Calculated properties

Q: What does r²SCAN give for SrAg4Sn2 (P42/mnm)?
A: The calculated SOC-corrected band gap is 0.00 eV.

Task: estimate the HSE result for RbYTe2 (P63/mmc).
Answer: calculated E_g^dir 2.91 eV, calculated SOC-corrected band gap 1.72 eV and calculated lowest direct energy gap with spin–orbit effects 2.63 eV

Task: estimate the r2SCAN+rVV10 result for monolayer WSi2N4 on CoSi2(110).
Answer: unrelaxed work of separation W_sep 0.343 J/m2, vertical distance between the monolayer and the surface 3.47 Å, contact work function 5.06 eV and vacuum-level shift ΔE_vac upon sheet adsorption -0.424 eV

Q: What does BEEF-vdW give for NiWF6 (R-3)?
A: The V/N is 13.8 Å³ per atom.

Q: What does r2SCAN+U give for TaVO4 (I41md) (at 600 K)?
A: The frequency at which the normalised accumulated lattice thermal conductivity for 100 nm crystallites reaches 50% is 77 1/cm and the frequency at which the normalised accumulated lattice thermal conductivity for 100 nm crystallites reaches 90% is 289 1/cm.

Q: What does PBEsol+DMFT give for CoMo3 (C2/m)?
A: The long-time d-shell moment in the paramagnet (maximum over sites) is 0.865 μB, the largest instantaneous d-shell moment m_inst is 1.762 μB and the mass enhancement factor is 1.953.

Q: What does r²SCAN give for Y5AgAl2 (I4/mcm)?
A: The (ρλ)_max (worst transport axis) is 46.4 ×10⁻¹⁶ Ω m².

Q: What does HSE give for cubic ZrP2O7 (Pa-3)?
A: The high-frequency dielectric constant is 2.61, the refraction index is 1.62, the double refraction is 0.000, the optical reflectivity at photon energies below E_g is 0.055 and the α_e is 12.7 Å³ per formula unit.